Calculated properties

crystal; space group; theory; colour CIELAB (L*); colour CIELAB (a*); colour CIELAB (b*); colour CIELAB (C*)
NbTeSe4; No. 15; r2SCAN+rVV10; 73; 0.00; 4; 4